r2SCAN+rVV10 shifted to the HSE06 gap predicts that C8H24Ge4MnN2S10 [I-4] has a refractive index extrapolated to infinite wavelength of 1.98, an electronic dielectric constant of 3.90, a RI at 589 nm of 2.04, a birefringence in the long-wavelength limit of 0.018, a birefringence Δn at 589 nm of 0.018 and an Abbe coefficient of 20.

r2SCAN predicts that LaNi3Cu2 [P6/mmm] (+2.4% biaxial strain in the (0001) plane) has a lowest Γ-point phonon frequency excluding acoustic modes (imaginary reported as negative) of 53.21 cm-1.

r2SCAN gives LaMg11Pd [C2/m] a bulk elastic modulus of 46 GPa.

r2SCAN gives Mg3Ga12Al [P4/mmm] an ε2 at 3 eV excluding the intraband (Drude) term of 6.2 and an ε2 at 5 eV excluding the intraband (Drude) term of 1.5.

DFT (HSE06) gives CuSnO3 [No. 2] (start: HSE06) an Eg (HSE06 starting point for G₀W₀) of 3.35 eV.

HSE06 predicts that the (Cu_Ga + N_As) complex in zinc blende GaAs [No. 216] has a total magnetic moment in charge state -1 of 1 μB and a total magnetic moment in charge state -2 of 0 μB.

r2SCAN+rVV10 gives a MnAs(10-10)/LaOS(110) stack a shortest film–substrate distance of 2.27 angstrom and an interface dipole barrier of 1.87 eV.

r2SCAN gives Ca3Pt2Ga2 [No. 57] a free-carrier plasma frequency of 2.12 eV, an RMS Fermi velocity of 3.34 ×10⁵ m/s, an electrical resistivity times electron MFP of 39.3 ×10⁻¹⁶ Ω m², a ħω_p,min of 1.33 eV, a max. plasma freq. of 2.79 eV and a ρ0λ along the best axis of 25.3 ×10⁻¹⁶ Ω m².

r2SCAN gives K5AlO4 [No. 61] a bulk elastic modulus of 36 GPa.

r2SCAN gives KNa2P3O9 [P-1] a K-site Vzz of 3.04 ×10²¹ V/m², an asymmetry parameter of the electric field gradient at K of 0.46, an absolute value of eQV_zz/h at the potassium nucleus of 4.43 MHz and a frequency of the uppermost K NQR line of 2.29 MHz.

r2SCAN+rVV10 predicts that Rb4SiTe4 [No. 137] has a r.m.s. amplitude of thermal vibration of Rb along the c-axis at T = 298 K of 0.190 angstrom, a u_rms,⊥c(Rb, 298 K) of 0.179 angstrom, a r.m.s. amplitude of thermal vibration of Si along the c-axis at T = 298 K of 0.146 angstrom, a u_rms,⊥c(Si, 298 K) of 0.137 angstrom, a r.m.s. amplitude of thermal vibration of Te along the c-axis at T = 298 K of 0.176 angstrom and a u_rms,⊥c(Te, 298 K) of 0.162 angstrom.

r2SCAN predicts that Cu3TiSe4 [No. 215] has a free-carrier plasma frequency of 2.13 eV, an RMS Fermi velocity of 1.83 ×10⁵ m/s and an electrical resistivity times electron MFP of 21.2 ×10⁻¹⁶ Ω m².

r2SCAN+rVV10 shifted to the HSE06 gap gives AgBSe2 [P-1] a refractive index extrapolated to infinite wavelength of 2.51, an electronic dielectric constant of 6.28, a RI at 589 nm of 2.78, a birefringence in the long-wavelength limit of 0.471, a birefringence Δn at 589 nm of 0.700 and an absorption threshold for vertical transitions at α = 1 μm⁻¹ of 2.32 eV.

r2SCAN gives ScPt2Si2 [C2/m] an unscreened free-electron (Drude) plasma energy of 4.70 eV, a minimum unscreened plasma energy over polarizations of 4.09 eV, an energy of the lowest plasmon mode of 15.49 eV, an αs (opaque sample) of 45 %, a VLT (10 nm film) of 30 % and a width of the hyperbolic region of 0.00 eV.

HSE06+SOC predicts that SbAsTeSe2 [No. 160] has an undoped electrical conductivity over relaxation time at 300 K of 0.0014 ×10¹⁸ per Ω m s, an undoped electrical conductivity over relaxation time at 600 K of 0.11 ×10¹⁸ per Ω m s and an undoped electrical conductivity over relaxation time at 900 K of 0.69 ×10¹⁸ per Ω m s.

r2SCAN predicts that Sc6IrCu2 [No. 71] has an unscreened free-electron (Drude) plasma energy of 1.79 eV, a minimum unscreened plasma energy over polarizations of 1.49 eV, an energy of the lowest plasmon mode of 12.75 eV, a plasmonic FOM (−Re ε/Im ε) at 633 nm of 0.06, an αs (opaque sample) of 44 % and a VLT (10 nm film) of 26 %.